HSE06 gives perovskite thulium cobaltite (remark: 4f levels left out) a computed smallest direct gap of 3.31 eV and a computed band gap with SOC of 3.23 eV.
r²SCAN + SOC predicts that free carriers (electrons) in Pb2PdCl6 (P21/c) (remark: The undoped crystal's own electrons and holes change the coefficient by 10 μV/K or more up to 10¹⁸ per cm³ at 900 K, and the second set's often at heavier doping and lower temperature too. Those values hang on the gap, and on giving electrons and holes the same relaxation time. r2SCAN usually makes a gap too narrow. HSE06 gives these bands a gap of 2.83 eV; The electrons are so heavy that they may hop rather than move in bands, which the calculation assumes) has a S at carrier concentration 1e+18 cm⁻³ and T = 600 K of -771 μV K⁻¹, a S at carrier concentration 1e+19 cm⁻³ and T = 600 K of -572 μV K⁻¹, a S at carrier concentration 1e+20 cm⁻³ and T = 600 K of -373 μV K⁻¹ and a S at carrier concentration 1e+21 cm⁻³ and T = 600 K of -168 μV K⁻¹.
r2SCAN predicts that SrCu2SiSe4 (I222) has an effective mass of electrons of 0.40 m_0.
r²SCAN+U+rVV10 gives the CoPO3F·3H2O(11-1) surface (P-1) (top layer 2 O, then 2 H, from the bulk band edges) an E_vac − E_VBM of 6.99 eV.
r2SCAN gives LiZnPO4·H2O (Pna21) a stiffness coefficient c44 of 30.0 GPa, a stiffness coefficient c55 of 18.0 GPa and a stiffness coefficient c66 of 22.0 GPa.
RPA+ on HSE06's orbitals predicts that sulfur vacancy diffusion in rock salt barium sulfide (2+ charge state) (remark: not checked against measurements) has a migration barrier for a nearest-neighbor hop of 4.54 Å of 1.64 eV.
r2SCAN gives BaYAuS3 (Cmcm) an E_form of -1.84 eV/atom.
r2SCAN gives BaSrZnO3 (Cmcm) (remark: without LO-TO splitting) a highest Γ-point phonon frequency of 525 cm^-1.
r²SCAN+rVV10 predicts that Tl3OsBr2Cl6 (C2/m) has a total magnetic moment per atom of 0.00 Bohr magnetons per atom.
r2SCAN predicts that RhPt (C2/m) has a ρλ along the worst axis of 4.84 ×10⁻¹⁶ Ω m².
r²SCAN+U gives WP3O9 (Cc) (at 300 K) a lattice thermal conductivity at a crystallite size of 100 nm of 0.91 W/mK and a C_V per unit volume of 1.95 MJ/(m³ K).
r2SCAN predicts that the potassium hexafluoroniobate(110) surface (P42/mcm) (top layer F, then 2 F, from the bulk band edges) has an E_vac − E_VBM of 9.85 eV.
HSE06 gives neutral antisite yttrium on the copper sublattice (Y_Cu) (12-fold site) in YCu3Al2 (Cmmm) (36-atom cell) a density of states within about 0.4 eV of the Fermi energy of 0.314 states/eV per atom.
r²SCAN + SOC gives NaAlH2 (Pm) a valence-band spin-splitting energy of 0.00 meV and a spin splitting Δ_CB of 0.00 meV.
r²SCAN+rVV10 predicts that cobalt(II) sulfide (C2/m) has an average QTAIM atomic volume of Co of 11.2 Å3 and an average QTAIM atomic volume of S of 21.9 Å3.
r2SCAN gives Li substituting for Mo in CuMoO4-III (P-1) (1 in 4) (remark: not the ground state) an a-axis lattice constant of 4.561 angstrom, a unit cell dimension b of 4.859 angstrom, a lattice parameter c of 5.910 angstrom, an average nearest-neighbor distance at the 6-coordinate dopant site of 2.138 angstrom and a relative variation of the volume per atom of -3.323 %.